Calculated properties

| Crystal | Symmetry | Functional | Magnetic moment per atom [μB/atom] |
|---|---|---|---|
| Na2AlGe | P4/nmm | r2SCAN | 0.00 |
| lutetium iron nitride (Lu2FeN3) | No. 71 | r2SCAN | 0.00 |